PBEsol+DMFT run on monoclinic Mo2WO8 in C2/m finished: coefficient of the T-linear term in the electronic heat capacity = 7.66 mJ/(mol K²)
PBEsol+DMFT run on orthorhombic IrMo in Cmmm finished: coefficient of the T-linear term in the electronic heat capacity = 4.100 mJ/(mol K²)
PBEsol+DMFT run on tetragonal ZrMo4 in I4/m finished: coefficient of the T-linear term in the electronic heat capacity = 6.900 mJ/(mol K²)
PBEsol+DMFT run on tetragonal NiSc2Mg2 in I4/mmm, biaxially strained by +2% in the (001) plane finished: coefficient of the T-linear term in the electronic heat capacity = 7.145 mJ/(mol K²)
PBEsol+DMFT run on orthorhombic PtRuTa2 in Cmmm, [001] axis strained uniaxially by +1.6% finished: coefficient of the T-linear term in the electronic heat capacity = 5.076 mJ/(mol K²)
PBEsol+DMFT run on Hf5TiSn2 in I4/mmm finished: coefficient of the T-linear term in the electronic heat capacity = 17.616 mJ/(mol K²)
PBEsol+DMFT run on tetragonal VTiN in P4/nmm finished: coefficient of the T-linear term in the electronic heat capacity = 5.025 mJ/(mol K²)
PBEsol+DMFT run on LaCoGe in P4/nmm finished: coefficient of the T-linear term in the electronic heat capacity = 11.484 mJ/(mol K²)
PBEsol+DMFT run on (10-10)-oriented C14 Zn2Ti surface, t_film = 4.3 Å finished: coefficient of the T-linear term in the electronic heat capacity = 16.827 mJ/(mol K²)
PBEsol+DMFT run on ReVS2Se2 in P-6m2 finished: coefficient of the T-linear term in the electronic heat capacity = 12.660 mJ/(mol K²)
PBEsol+DMFT run on tetragonal GaMn2Ta in P4/mmm, biaxially strained by +2.4% in the (001) plane finished: coefficient of the T-linear term in the electronic heat capacity = 37.652 mJ/(mol K²)
PBEsol+DMFT run on RhPdAs, (100) film, about 8 Å thick (on the ordered crystal's own axes), with Co for the outermost Rh finished: coefficient of the T-linear term in the electronic heat capacity = 6.468 mJ/(mol K²)
PBEsol+DMFT run on orthorhombic Ru2ScBP in Cmcm finished: coefficient of the T-linear term in the electronic heat capacity = 5.475 mJ/(mol K²)
PBEsol+DMFT run on CuNiCrS4 in I222 finished: coefficient of the T-linear term in the electronic heat capacity = 11.263 mJ/(mol K²)
PBEsol+DMFT run on BaNi2P2 in I4/mmm, +2.4% biaxial strain in the (001) plane finished: coefficient of the T-linear term in the electronic heat capacity = 8.840 mJ/(mol K²)
PBEsol+DMFT run on orthorhombic AgRu in Pmma finished: coefficient of the T-linear term in the electronic heat capacity = 6.156 mJ/(mol K²)